the amorphous P₀.₈Y₀.₂O₂.₃/GaN insulator-semiconductor interface was studied in DFT-r2SCAN (remark: a learned potential made the glass), where its density ρ of the insulating film equals 2.424 g/cm^3 and its high-frequency dielectric constant of the insulator equals 2.179.

Within DFT-r2SCAN, the amorphous Al₀.₅P₀.₅O₁.₂₂N₀.₅₂/GaN insulator-semiconductor interface (remark: a learned potential made the glass) is found to have a density ρ of the insulating film of 2.44 g/cm^3 and a high-frequency dielectric constant of the insulator of 2.58.

Within DFT-r2SCAN, the amorphous Be₀.₈Ti₀.₂O₁.₂/InGaAs₂ insulator-semiconductor interface (remark: a learned potential made the glass; this method failed its lab check) is found to have a density ρ of the insulating film of 2.652 g/cm^3 and a high-frequency dielectric constant of the insulator of 3.164.

the amorphous Ta₀.₈Al₀.₂O₂.₃/SiGe₃ insulator-semiconductor interface was studied in DFT-r2SCAN (remark: a learned potential made the glass; this method failed its lab check), where its density ρ of the insulating film equals 6.375 g/cm^3 and its high-frequency dielectric constant of the insulator equals 3.744.

Within DFT-r2SCAN, amorphous Al0.7Ti0.3O1.41N0.16 on 4H-SiC (remark: a learned potential made the glass) is found to have a density ρ of the insulating film of 3.079 g/cm^3 and a high-frequency dielectric constant of the insulator of 3.427.